Y4ThPd15 [P4/mmm] by r²SCAN => mass density 10.42 g cm⁻³, decomposition energy ΔEd (compound minus competing phases) 1 meV/atom, cohesive energy 5.11 eV/atom, DOS(EF) 0.24 per eV per atom
TiSn2O6 [P-42_1m] by r²SCAN => mass density 6.10 g cm⁻³, decomposition energy ΔEd (compound minus competing phases) 31 meV/atom, cohesive energy 5.46 eV/atom
CuBeGePN4 [I-4] by r²SCAN => mass density 5.15 g cm⁻³, decomposition energy ΔEd (compound minus competing phases) 84 meV/atom, cohesive energy 4.77 eV/atom
Pd2Se [Pnma] by r²SCAN => mass density 9.70 g cm⁻³, decomposition energy ΔEd (compound minus competing phases) 103 meV/atom, cohesive energy 3.75 eV/atom, DOS(EF) 0.56 per eV per atom
Ta3Bi [P4/mmm] by r²SCAN+rVV10 => mass density 14.73 g cm⁻³, cohesive energy 6.87 eV/atom, DOS(EF) 0.815 per eV per atom
Ba2Ca2P2O [I4/mmm] by r²SCAN+rVV10 => mass density 4.04 g cm⁻³, decomposition energy ΔEd (compound minus competing phases) -67 meV/atom, cohesive energy 4.63 eV/atom
Y2PdAu3 [Pmm2] by r²SCAN => mass density 11.2 g cm⁻³
Y3Ga4Se [R-3m] by r²SCAN => mass density 5.99 g cm⁻³, decomposition energy ΔEd (compound minus competing phases) 7 meV/atom, cohesive energy 4.40 eV/atom, DOS(EF) 0.31 per eV per atom
amorphous Ge7Se68S25 by r²SCAN+rVV10 (remark: a learned potential made the glass) => ρ 3.687 g cm⁻³, E-modulus 11.168 GPa, mean coordination number 2.137, bond length (mean) 2.298 Å, formation energy relative to the pure elements 0.031 eV/atom
Cd2Be3Se4S [Cmc2_1] by r²SCAN+rVV10 => mass density 4.89 g cm⁻³, decomposition energy ΔEd (compound minus competing phases) 48 meV/atom, cohesive energy 3.68 eV/atom
Ca2Ni4PtAs3 [P-4m2] by r²SCAN => mass density 7.56 g cm⁻³
Li2ZnSn [Fm-3m] by r²SCAN (remark: elastically unstable) => mass density 4.91 g cm⁻³
melt-quenched amorphous GeSeS (atomic ratio Ge:Se:S = 20:64:16) by r²SCAN+rVV10 (remark: a learned potential made the glass) => ρ 3.851 g cm⁻³, E-modulus 12.580 GPa, mean coordination number 2.397, bond length (mean) 2.334 Å, formation energy relative to the pure elements -0.111 eV/atom
ZnAl4Sb4Te [R3m] by GGA-PBEsol => mass density 4.495 g cm⁻³, mean nearest-neighbour distance 2.645 Å, a 4.352 Å, c-axis lattice parameter 53.24 Å, mean Zn-site bond distance (CN = 4) 2.658 Å
Ag3Au3In [P63/m] by r²SCAN => mass density 13.66 g cm⁻³, decomposition energy ΔEd (compound minus competing phases) 16 meV/atom, cohesive energy 3.15 eV/atom
Ti2WMoC4 [C2/m] by r²SCAN => mass density 8.635 g cm⁻³, mean nearest-neighbour distance 2.161 Å, a 10.22 Å, b 3.056 Å, c-axis lattice parameter 5.296 Å, interaxial angle β in the conventional cell 99.93 deg
Sr2ZrTaO6 [C2/m] by r²SCAN => mass density 6.68 g cm⁻³
Y5Tl2B8 [R-3m] by r²SCAN+rVV10 => mass density 7.04 g cm⁻³, decomposition energy ΔEd (compound minus competing phases) 77 meV/atom, cohesive energy 5.68 eV/atom, DOS(EF) 0.34 per eV per atom
rock salt ScS by r²SCAN => mass density 3.62 g cm⁻³, cohesive energy 5.60 eV/atom, DOS(EF) 0.512 per eV per atom; vs lab value: density = 3.59 g/cm³ (pycnometry)
UBiSb [P4/nmm] by r²SCAN+rVV10 => mass density 10.8 g cm⁻³
Cs4Ca10BrClF22 [Amm2], spin-unpolarized by r²SCAN => mass density 3.62 g cm⁻³, cohesive energy 5.02 eV/atom
CaRu2C2 [C2/m] by r²SCAN => mass density 5.61 g cm⁻³, decomposition energy ΔEd (compound minus competing phases) 497 meV/atom, cohesive energy 5.62 eV/atom, DOS(EF) 0.11 per eV per atom
melt-quenched amorphous Sn25.1Zn12.4O62.5 by r²SCAN+rVV10 (remark: a learned potential made the glass) => ρ 6.313 g cm⁻³, E-modulus 118.004 GPa, ⟨CN_cation⟩ 5.335, bond length (mean) 2.045 Å, formation energy relative to the pure elements -1.704 eV/atom
Ti2Nb2Cu3 [P3m1] by r²SCAN => mass density 7.596 g cm⁻³, mean nearest-neighbour distance 2.536 Å, a 4.903 Å, c-axis lattice parameter 4.958 Å, mean radius of the first coordination shell around the niobium site 2.899 Å
Au2GaSb [R-3m] by r²SCAN => mass density 11.63 g cm⁻³, mean nearest-neighbour distance 2.712 Å, a 4.031 Å, c-axis lattice parameter 17.82 Å, mean Ga-site bond distance (CN = 6) 2.658 Å
MgMnTeO6 [P312] by r²SCAN+U => mass density 5.18 g cm⁻³, decomposition energy ΔEd (compound minus competing phases) -17 meV/atom
Cs2SnBrCl3I2 [Fmm2] by HSE => mass density 3.873 g cm⁻³, mean nearest-neighbour distance 2.890 Å, a 10.82 Å, b 11.37 Å, c-axis lattice parameter 11.50 Å, ⟨dNN⟩ for Br 2.635 Å
Cu7GaCr6O14 [R-3] by r²SCAN+U => mass density 5.69 g cm⁻³, decomposition energy ΔEd (compound minus competing phases) 1 meV/atom
RbWO3 [P6_3/mmc] by r²SCAN+rVV10 => mass density 7.60 g cm⁻³, decomposition energy ΔEd (compound minus competing phases) 128 meV/atom, cohesive energy 5.76 eV/atom, DOS(EF) 0.31 per eV per atom
RbAu5 [P6/mmm] by r²SCAN => mass density 13.47 g cm⁻³, decomposition energy ΔEd (compound minus competing phases) -43 meV/atom, cohesive energy 3.19 eV/atom, DOS(EF) 0.22 per eV per atom
melt-quenched amorphous Ba11.5Ti3.7Te21.9O62.8 by r²SCAN+rVV10 (remark: a learned potential made the glass) => ρ 5.229 g cm⁻³, E-modulus 36.524 GPa, ⟨CN_cation⟩ 5.170, bond length (mean) 2.340 Å, formation energy relative to the pure elements -1.950 eV/atom
MgCdZn4Se6 [P3m1] by GGA-PBEsol => mass density 5.039 g cm⁻³, mean nearest-neighbour distance 2.467 Å, a 4.060 Å, c-axis lattice parameter 20.13 Å, mean Se-site bond distance (CN = 4) 2.498 Å